DFT results

[r²SCAN shifted to the HSE06 gap] KZn4As2P (space group P4/mmm): calculated E_onset − Eg = 1.21 eV, direct optical absorption onset E_onset at 10 μm⁻¹ = 2.75 eV, direct-transition absorption coefficient α(589 nm) = 2.7 per μm, ideal PCE at 0.5 μm absorber thickness (direct transitions only) = 9.3 %
[r²SCAN+rVV10] intermetallic La6FeBi2 (space group P-62m): ρλ figure of merit along the worst transport axis = 34.4 ×10⁻¹⁶ Ω m²
[r²SCAN+DMFT at 600 K with a fixed double counting] intermetallic WMn (space group Pm-3m), double counting: fixed, bands: r2scan, kelvin: 600: percentage of magnetic-ion-derived states at the poorer edge of the DMFT gap Eg, reported as 0 if Eg is zero or set by a wide band = 0.00 %
[r²SCAN+rVV10 shifted to the HSE06 gap] C8H10Br3NO8Pb (space group P-1): n∞ = 1.83, ε∞ = 3.37, RI at 589 nm = 1.88, birefringence in the long-wavelength limit = 0.211, birefringence at a wavelength of 589 nm = 0.247, Vd = 23